| Compound | Theory | Remark | p-type barrier height [eV] |
|---|---|---|---|
| rhombohedral PtCoO₂(112̄0) on a cubic PbTe(100) substrate | r²SCAN+rVV10 with HSE06 band edges | this method failed a lab check: a barrier's change between two metals on one substrate | 0.635 |
| rhombohedral Sb(0001) on a cubic PbS(111) substrate | r²SCAN+rVV10 with HSE06 band edges | this method failed a lab check: a barrier's change between two metals on one substrate | 0.331 |
| Cr(100)/single-layer BiOI contact | r²SCAN+rVV10 with HSE06 band edges | this method failed a lab check: a barrier's change between two contacts, against spectra | 2.75 |
| crystalline Ni₃Nb/a-Al₂O₃ | r²SCAN with HSE06 band edges | a learned potential made the glass; doubtful | 4.094 |